{"compound": "Al2Mo3O12", "space_group": "Ia-3d", "method": "r2SCAN+U+rVV10", "volume of the unit cell (136 atoms) [Å³]": 1881}
{"compound": "NaI3O8", "space_group": "P-4", "method": "r²SCAN", "volume of the conventional unit cell (24 atoms) [Å³]": 383.0}
{"compound": "Be4IrIn", "space_group": "F-43m", "method": "DFT-LDA", "unit cell volume (24 atoms) [Å³]": 246.8}
{"compound": "TiVC2", "space_group": "R-3m", "method": "GGA-PBE", "unit-cell volume (hexagonal axes, Z = 3) [Å³]": 114.9}
{"compound": "Hf2TiO5", "space_group": "P1", "method": "r2SCAN+U", "volume of the unit cell [Å³]": 677.0, "number of atoms in the cell": 56, "volume per atom [Å³]": 12.09}
{"compound": "BiSb3SeTe5", "space_group": "Cm", "method": "GGA-PBE", "unit cell volume [Å³]": 679.6, "number of formula units Z": 2}
{"compound": "YZn3Co2", "space_group": "Cmmm", "method": "GGA-PBEsol", "volume of the unit cell [Å³]": 176.9, "number of formula units Z": 2}
{"compound": "ZrO2", "space_group": "Pca2_1", "method": "rigid-ion Morse (force field)", "cell volume V (Z = 4) [Å³]": 137.0}
{"compound": "PdAs", "space_group": "Fm-3m", "method": "r²SCAN", "cell volume V [Å³]": 139.9, "number of atoms in the cell": 8}
{"compound": "Al2AsSb", "space_group": "P-4m2", "method": "GGA-PBEsol", "conventional cell volume [Å³]": 103.7, "number of atoms in the cell": 4}
{"compound": "Sc2BiAlO6", "space_group": "R3", "method": "SevenNet-0 (machine-learned potential)", "unit-cell volume (hexagonal axes, Z = 3) [Å³]": 364.4, "volume per atom [Å³]": 12.15}
{"compound": "LaSn2TaO6", "space_group": "Fm-3m", "method": "SCAN", "unit cell volume (Z = 4) [Å³]": 631.3, "volume per atom [Å³]": 15.78}
{"compound": "CeTiGe2", "space_group": "P2_1/m", "method": "r²SCAN", "cell volume V (Z = 2) [Å³]": 169.4}
{"compound": "KAuO5", "space_group": "Ibam", "method": "MACE-MPA-0+D3(BJ) (machine-learned potential)", "remark": "doubtful: it relaxed to a cell whose proportions differ from the given one's by over 8%", "cell volume V (Z = 8) [Å³]": 920.3}
{"compound": "GaBAs2", "space_group": "I-42d", "method": "DFT-LDA", "unit cell volume (16 atoms) [Å³]": 275.0, "volume per atom [Å³]": 17.19}
{"compound": "Mn4CoPtNi4", "space_group": "P4/m", "method": "r2SCAN+rVV10", "remark": "not the ground state; doubtful: it relaxed to a cell whose proportions differ from the given one's by over 8%", "unit cell volume (Z = 1) [Å³]": 124.1}